crystal & symmetry & functional & cell volume per atom [A^3/atom] \\
\hline
sodium zirconium nitride NaZr$_2$N$_3$ & Immm & DFT (PBEsol) & 12.1 \\